Simulation summary

optB86b-vdW predicts that cubic manganese nickel telluride MnNi3Te4 [P-43m] (remark: not the ground state) has a total magnetic moment of 2.27 μB per formula unit.
r2SCAN gives orthorhombic manganese aluminum silicide Mn5Al2Si3 [Pmmm] a total magnetic moment of 0.00 μB per formula unit.
r2SCAN gives LiAlO2 [Fd-3m] a total magnetic moment of 0.00 μB per formula unit.
r2SCAN gives tetragonal Th-Co-In compound Th2Co2In [P4/mbm] a total magnetic moment of 0.00 μB per formula unit.
TASK predicts that FePb4S2Te3 [I4mm] (remark: another spin order may be lower) has a total magnetic moment of 4.0 μB per formula unit.
r2SCAN predicts that ScNi5 [Cmmm] has a total magnetic moment of 2.0 μB per formula unit.
r²SCAN+rVV10 predicts that ZnHfN2 [P3m1] has a total magnetic moment of 0.00 μB per formula unit.
r2SCAN predicts that NbVSn2O8 [Immm] (remark: another spin order may be lower) has a total magnetic moment of 2.00 μB per formula unit.
WC predicts that tetragonal Mn-Fe-Ni compound MnFe5Ni2 [I4/mmm] (remark: another spin order may be lower) has a total magnetic moment of 15.01 μB per formula unit.
r²SCAN+rVV10 predicts that hexagonal calcium aluminum arsenide CaAl2As2 [P6_3/mmc] has a total magnetic moment of 0.00 μB per formula unit.
r2SCAN gives MnFe4 [Fmmm] a total magnetic moment of 0.00 μB per formula unit.
r2SCAN predicts that rhombohedral thorium tantalum nitride ThTaN3 [R3c] has a total magnetic moment of 0.00 μB per formula unit.
r2SCAN predicts that cubic nickel sulfide Ni3S4 [Fd-3m] has a total magnetic moment of 0.25 μB per formula unit.
LDA gives HfRu3N4 [Pm-3m] (remark: another spin order may be lower) a total magnetic moment of 1.26 μB per formula unit.
PBEsol predicts that TaNb3Co8Al4 [Pm-3m] (remark: another spin order may be lower) has a total magnetic moment of 7.97 μB per formula unit.
r²SCAN+rVV10 gives rhombohedral Mo2SeTe3 [R3m] a total magnetic moment of 0.00 μB per formula unit.